DFT results

HSE predicts that the point defect Fe(Sn) in Sn2BeMgP4 [I-4] (2b (0, 0, 0.5)) has a (0/+1) charge transition level above the VBM of 0.07 eV, a (0/+1) charge transition level below the CBM of 1.81 eV, a (-1/0) charge transition level above the VBM of 0.46 eV, a (-1/0) charge transition level below the CBM of 1.42 eV, a (-2/-1) charge transition level above the VBM of 1.45 eV and a (-2/-1) charge transition level below the CBM of 0.43 eV.